Calculated properties

compound & space group & functional & unit-cell volume [Å³] & number of formula units Z & volume per atom [Å³] \\
\hline
LiMn$_{2}$Se$_{4}$ & No. 227 & PBE & 1183 & 8 & 21.12 \\